Computed values

| compound | space group | system | method | remark | result |
|---|---|---|---|---|---|
| monoclinic IrFr5O6 | C2/m | - | HSE | - | calculated minimum direct band gap 0.90 eV |
| SrHfGeO5 | C2/c | electrons | HSE06+SOC | - | highest power factor normalised by the relaxation time at 300 K 2.7 ×10¹⁰ W/(m K² s); highest power factor normalised by the relaxation time at 600 K 7.5 ×10¹⁰ W/(m K² s); highest power factor normalised by the relaxation time at 900 K 13 ×10¹⁰ W/(m K² s) |
| orthorhombic HgBa4I5 | Immm | - | r2SCAN+rVV10 | - | energy above hull (E_hull) 72 meV/atom; atomisation energy per atom 3.32 eV/atom; theoretical density 4.84 g/cm3; formation energy with SOC -1.627 eV/atom |
| rhombohedral CuCo2La | R-3m | - | r²SCAN | - | magnetic moment per atom 0.00 Bohr magnetons per atom |
| Zr6Ir2N | P21/c | - | r²SCAN | - | average Zr Bader charge 1.29 e; average Ir Bader charge -2.88 e; average N Bader charge -1.95 e |
| cubic TiBa2GeO6 | Fm-3m | - | GGA-PBEsol | without LO-TO splitting | highest optical phonon frequency at Γ 716 cm^-1 |
| W5B21 | P63/m | - | r2SCAN+D3 | - | shear modulus (isotropic average) 262 GPa; polycrystalline elastic modulus E 609 GPa; polycrystalline Poisson's ratio ν 0.161 |
| cubic GeAs4Se8 | F-43m | neutral As vacancy, As-rich | r2SCAN+rVV10 | - | formation energy before relaxation 2.71 eV |